Calculated properties

Formula; Space group; System; Theory; Result
ZnCu2SiTe3S; Cm; H_i, defect formation energy minimized over growth conditions; r²SCAN with HSE06 band edges; defect formation energy at mid-gap 1.49 eV
Sr4As2O; I4/mmm; interstitial As, in the growth that favours it most; r²SCAN+rVV10 with HSE06 band edges; defect formation energy at mid-gap 1.06 eV
Ta8Ti; I4/mmm; -; r²SCAN; bulk modulus K 187 GPa
IrEu2LiO6; P21/c; -; r²SCAN; "C44 79.7 GPa; C55 63.7 GPa; C66 53.3 GPa; C15 5.3 GPa; C25 -1.2 GPa; C35 -3.8 GPa"